Simulation summary

Within PBE, Ta6RhSn in Pm-3 is found to have a volume of the conventional unit cell (8 atoms) of 144.4 Å³.